Calculated properties

compound; symmetry; method; result
CuBaSi; P213, cubic; r2SCAN; "electrons per atom (filled shells, Ba 5p) 6.0; band centre from the Fermi level (filled shells, Ba 5p) -13.75 eV; electrons per atom (filled shells, Cu 3d) 9.7; band centre from the Fermi level (filled shells, Cu 3d) -3.45 eV; electrons per atom (filled shells, Si 3p) 3.8; band centre from the Fermi level (filled shells, Si 3p) -2.20 eV"
UMn2Sr3O9; P-3m1, trigonal; r²SCAN+U; net magnetic moment 0.5 μB per atom
Li2Zn2AsP; Cm; r2SCAN; "lowest optical phonon at the zone centre (negative if imaginary) 89.32 cm⁻¹; mean electronic relative permittivity 10.67; long-wavelength refractive index (mean over directions) 3.266"
Pt3Hf2Sc; P4/mmm, tetragonal; PBEsol; volume 18 Å³ per atom